DFT results

crystal & space group & measured & method & result \\
\hline
Bi2GaTaO7 & Imma & - & r2SCAN meta-GGA & shear modulus μ 74.9 GPa; elastic modulus 198 GPa; Poisson coefficient 0.32; crystal density 9.16 g cm⁻³; bulk modulus B 182 GPa; universal elastic anisotropy index 0.10 \\
Ca3Au & Pnma & - & r2SCAN meta-GGA & shear modulus μ 10.4 GPa; elastic modulus 27.7 GPa; Poisson coefficient 0.33; crystal density 4.00 g cm⁻³; bulk modulus B 26.2 GPa; universal elastic anisotropy index 1.5 \\
rhombohedral AgAu3Zn4 & #166 & - & r2SCAN meta-GGA & shear modulus μ 23.3 GPa; elastic modulus 65.8 GPa; Poisson coefficient 0.41; crystal density 12.8 g cm⁻³; bulk modulus B 126 GPa; universal elastic anisotropy index 9.2 \\
rhombohedral La6AsO12 & #148 & - & r2SCAN meta-GGA & shear modulus μ 45.8 GPa; elastic modulus 122 GPa; Poisson coefficient 0.33; crystal density 6.09 g cm⁻³; bulk modulus B 122 GPa; universal elastic anisotropy index 0.21 \\
Zr3GaN & Cmcm & - & r2SCAN meta-GGA & shear modulus μ 97 GPa; elastic modulus 241 GPa \\
tetragonal ZrNb2Al4 & #139 & - & r2SCAN meta-GGA & shear modulus μ 94.1 GPa; elastic modulus 230 GPa; Poisson coefficient 0.22; crystal density 5.20 g cm⁻³; bulk modulus B 136 GPa; universal elastic anisotropy index 0.20 \\
trigonal Ba2H3Br & #164 & - & r2SCAN meta-GGA & shear modulus μ 18.1 GPa; elastic modulus 45.7 GPa; Poisson coefficient 0.26; crystal density 4.53 g cm⁻³; bulk modulus B 31.5 GPa; universal elastic anisotropy index 1.1 \\
Ni9Si2Sb & P4/mmm & - & r2SCAN meta-GGA & shear modulus μ 102 GPa; elastic modulus 265 GPa; Poisson coefficient 0.30; crystal density 8.79 g cm⁻³; bulk modulus B 219 GPa; universal elastic anisotropy index 0.19 \\
hexagonal rhodium silicide & #194 & - & r2SCAN meta-GGA & shear modulus μ 62 GPa; elastic modulus 169 GPa \\
CrAu6In & P4/mmm & - & r2SCAN meta-GGA & shear modulus μ 22.4 GPa; elastic modulus 63.7 GPa; Poisson coefficient 0.42; crystal density 15.8 g cm⁻³; bulk modulus B 131 GPa; universal elastic anisotropy index 0.47 \\
orthorhombic CoNi3 & #44 & - & r2SCAN meta-GGA & shear modulus μ 87.7 GPa; elastic modulus 232 GPa; Poisson coefficient 0.33; crystal density 9.23 g cm⁻³; bulk modulus B 222 GPa; universal elastic anisotropy index 0.42 \\
monoclinic Mg3Te2Se & #9 & - & r2SCAN+rVV10 & shear modulus μ 14 GPa; elastic modulus 39 GPa \\
orthorhombic calcium hafnate & - & - & r2SCAN meta-GGA & shear modulus μ 101 GPa; elastic modulus 253 GPa \\
BaSnF6 & R-3 & - & r2SCAN+rVV10 & shear modulus μ 29 GPa; elastic modulus 74 GPa \\
monoclinic NaBiSe2 & #15 & - & r2SCAN+rVV10 & shear modulus μ 20 GPa; elastic modulus 48 GPa \\
orthorhombic Zr2CuC & #63 & - & r2SCAN meta-GGA & shear modulus μ 39.8 GPa; elastic modulus 110 GPa; Poisson coefficient 0.38; crystal density 6.88 g cm⁻³; bulk modulus B 152 GPa; universal elastic anisotropy index 18 \\
WFeRu2 & P4/mmm & - & r2SCAN meta-GGA & shear modulus μ 103 GPa; elastic modulus 274 GPa; Poisson coefficient 0.33; crystal density 13.4 g cm⁻³; bulk modulus B 259 GPa; universal elastic anisotropy index 3.9 \\
ErBe13 & Fm-3c & density 3.543 g/cm³ (X-ray density) & r2SCAN meta-GGA & shear modulus μ 133 GPa; elastic modulus 288 GPa; Poisson coefficient 0.08; crystal density 3.62 g cm⁻³; bulk modulus B 115 GPa; universal elastic anisotropy index 0.04 \\
triclinic C6H14O2S2 & #2 & - & r2SCAN+rVV10 & shear modulus μ 6.1 GPa; elastic modulus 16.0 GPa; Poisson coefficient 0.30; crystal density 1.42 g cm⁻³; bulk modulus B 12.2 GPa; universal elastic anisotropy index 5.5 \\
Hf5TaOs4 & P4/mmm & - & r2SCAN meta-GGA & shear modulus μ 113 GPa; elastic modulus 288 GPa \\
tetragonal ordered LaMg0.5Zn1.5Ag2 & #115 & - & r2SCAN meta-GGA & shear modulus μ 15.8 GPa; elastic modulus 44.1 GPa; Poisson coefficient 0.39; crystal density 7.15 g cm⁻³; bulk modulus B 68.3 GPa; universal elastic anisotropy index 1.1 \\
La2Rh2Au & P4/mbm & - & r2SCAN meta-GGA & shear modulus μ 21 GPa; elastic modulus 59 GPa \\
CaRhSiN & P4/nmm & - & r2SCAN meta-GGA & shear modulus μ 62.5 GPa; elastic modulus 161 GPa; Poisson coefficient 0.29; crystal density 4.92 g cm⁻³; bulk modulus B 127 GPa; universal elastic anisotropy index 0.54 \\
BaAlGe & P-6m2 & - & r2SCAN meta-GGA & shear modulus μ 37.8 GPa; elastic modulus 89.9 GPa; Poisson coefficient 0.19; crystal density 4.61 g cm⁻³; bulk modulus B 47.4 GPa; universal elastic anisotropy index 0.11 \\
AgCuF6 & P312 & - & r2SCAN meta-GGA & shear modulus μ 37.6 GPa; elastic modulus 96.5 GPa; Poisson coefficient 0.29; crystal density 5.00 g cm⁻³; bulk modulus B 73.5 GPa; universal elastic anisotropy index 1.2 \\
tetragonal BaRhAgGe & #129 & - & r2SCAN meta-GGA & shear modulus μ 20.0 GPa; elastic modulus 53.3 GPa; Poisson coefficient 0.33; crystal density 7.04 g cm⁻³; bulk modulus B 52.9 GPa; universal elastic anisotropy index 2.0 \\
orthorhombic NbIrB3 & #63 & - & r2SCAN meta-GGA & shear modulus μ 166 GPa; elastic modulus 424 GPa; Poisson coefficient 0.28; crystal density 11 g cm⁻³; bulk modulus B 316 GPa; universal elastic anisotropy index 0.06 \\
monoclinic PdSnSe4 & #12 & - & r2SCAN+rVV10 & shear modulus μ 23.6 GPa; elastic modulus 60.2 GPa; Poisson coefficient 0.27; crystal density 6.41 g cm⁻³; bulk modulus B 38.0 GPa; universal elastic anisotropy index 2.7 \\
cubic LiHgBi & #216 & - & r2SCAN+rVV10 & shear modulus μ 12 GPa; elastic modulus 33 GPa \\
orthorhombic Dy2OsB6 & #55 & - & r2SCAN meta-GGA & shear modulus μ 201 GPa; elastic modulus 463 GPa; Poisson coefficient 0.15; crystal density 10 g cm⁻³; bulk modulus B 220 GPa; universal elastic anisotropy index 0.04 \\
rhombohedral magnesium selenite & #148 & - & r2SCAN meta-GGA & shear modulus μ 36 GPa; elastic modulus 93 GPa \\
tetragonal Ti5SbP2 & #140 & - & r2SCAN meta-GGA & shear modulus μ 98.5 GPa; elastic modulus 241 GPa; Poisson coefficient 0.22; crystal density 5.56 g cm⁻³; bulk modulus B 145 GPa; universal elastic anisotropy index 0.05 \\